| Crystal | Symmetry | Functional | Remark | Energy of mixing from SnO2 and HfO2 in the P42/mnm structure [meV/atom] |
|---|---|---|---|---|
| Hf3SnO8 | Immm | r2SCAN+rVV10 | doubtful: it includes the strain energy of another functional's geometry | 15.29 |